| Crystal | Space group | Functional | Remark | Result |
|---|---|---|---|---|
| monolayer PbI2 on Pt(110) | - | r²SCAN+rVV10 | the sheet didn't stay whole | unrelaxed separation energy per unit area 1.352 J/m^2; monolayer–substrate separation 2.462 Å; work function Φ of the contact 5.426 eV; shift of the vacuum level caused by the 2D overlayer -0.598 eV |
| Nb3Cr3C2N4 | P3m1 | HSE12s | - | calculated energy gap 0.00 eV |